First-principles data

formula & symmetry & system & method & remark & ionisation energy of the most stable surface (G₀W₀) [eV] & surface electron affinity from one-shot GW [eV] \\
\hline
BiScO4 & P2/c & (101) surface & band alignment in G0W0 (on r²SCAN's bands) & about 1.3 eV less on a face of like energy & 8.03 & 5.28 \\